1. Ga₂Sr₅N₄ [Cmce]: DFT (r2SCAN) electrons outside the atoms per formula unit 0.32
2. CdMgSi₂As₄ [I-4], iron-on-magnesium substitution (Fe_Mg): r2SCAN with HSE06 band edges transition level above valence band (+1/0) 0.27 eV, transition level below conduction band (+1/0) 1.61 eV, transition level above valence band (0/-1) 1.33 eV, transition level below conduction band (0/-1) 0.55 eV
3. MgLaCsI₆ [P312]: r2SCAN+rVV10 electrons per atom (filled shells, Cs 5p) 6.0, band centre from the valence band top (filled shells, Cs 5p) -6.98 eV, electrons per atom (filled shells, La 5d) 1.7, electrons per atom (filled shells, La 4f) 0.2, band centre from the valence band top (filled shells, La 4f) -0.50 eV, electrons per atom (filled shells, I 5p) 5.5
4. B2 PtTi [Pm-3m]: DFT (r2SCAN) unscreened plasma energy of free electrons 6.27 eV, lowest plasmon 11.23 eV, plasmonic quality −ε1/ε2 at 633 nm 0.58, sunlight absorbed by an opaque piece 37 %, daylight through a 10 nm film 54 %, mean interband ε2 from 800 to 2500 nm 35